compound & symmetry & system & functional & mean transverse normal strain [%] \\
\hline
Y$_3$ScO$_6$ & R-3 & +4.5% uniaxial strain along [0001] & HSE06 & -1.374 \\
CdInAsS & R3m & -0.75% uniaxial strain along [0001] & HSE06 & 0.193 \\
ordered Ge$_{0.375}$Si$_{0.625}$ & R3m & +0.8% uniaxial strain along [0001] & HSE06 & -0.126 \\
WCo4NiSi9 & R3m & -1.2% uniaxial strain along [1-100] & r²SCAN & 0.364 \\